Computed values

r2SCAN+rVV10 gives C4H9N9O5 (P-1) a me*[100] of 12 m₀.
r2SCAN+rVV10 gives BiTe2 (C2/m) a me* at 22° from [101] of 0.60 m₀ and an electron effective mass perpendicular to that direction of 0.13 m₀.
r2SCAN+rVV10 gives LaPrO2Br2 (P4mm) an electron effective mass in the ab plane of 0.58 m₀ and an electron effective mass along [001] of 1.4 m₀.
r²SCAN gives Ba2AlTaS6 (R-3m) an electron effective mass in the ab plane of 0.58 m₀ and an electron effective mass along [001] of 0.36 m₀.
r²SCAN gives CsCeF6 (P42/m) an electron effective mass in the ab plane of 6.2 m₀.
r2SCAN+rVV10 predicts that Cs2VSe2S (C2/m) has a me* (22° from c*) of 2.0 m₀, an effective mass of electrons in the [10−1] direction of 4.6 m₀ and an effective electron mass in the b direction of 12 m₀.
r²SCAN predicts that Ca3In2P4 (C2/c) has a me* (2° from [001]) of 0.50 m₀, an effective electron mass in the b direction of 0.92 m₀ and an electron effective mass at 2° from the normal to the bc plane of 2.2 m₀.
r2SCAN+rVV10 predicts that Pb2(HF2)(PF6)F2 (P-1) has a me* at 15° from [1−10] of 0.91 m₀, a me* at 17° from [110] of 1.5 m₀ and a me* (3° from c*) of 1.7 m₀.
r2SCAN+U gives beta-sodium titanium pyrophosphate a me* (8° from [100]) of 20 m₀, an effective electron mass in the b direction of 27 m₀ and a me* (8° from c*) of 28 m₀.
r2SCAN+rVV10 predicts that CsBiSeS (R3m) has an electron effective mass in the ab plane of 0.17 m₀ and an electron effective mass along [001] of 1.4 m₀.
r2SCAN+U predicts that Na4Y3MoO8 (R-3m) has an electron effective mass in the ab plane of 1.1 m₀ and an electron effective mass along [001] of 2.1 m₀.
r2SCAN+rVV10 gives CsBeScSe3 (Cmcm) a me*[100] of 0.45 m₀, an electron effective mass along [001] of 0.82 m₀ and an effective electron mass in the b direction of 11 m₀.
r2SCAN+rVV10 gives Rb3Y3TiSe8 (R-3m) an electron effective mass in the ab plane of 1.6 m₀ and an electron effective mass along [001] of 6.1 m₀.
r²SCAN gives Rb4PmAc3O8 (R-3m) an electron effective mass in the ab plane of 0.44 m₀ and an electron effective mass along [001] of 0.47 m₀.
r2SCAN+rVV10 gives BaCaCdP2 (Cmc21) a me*[100] of 0.18 m₀, an electron effective mass along [001] of 0.89 m₀ and an effective electron mass in the b direction of 1.2 m₀.
r2SCAN+rVV10 gives AuCl5 (Cmcm) a me*[100] of 0.24 m₀, an electron effective mass along [001] of 0.90 m₀ and an effective electron mass in the b direction of 8.3 m₀.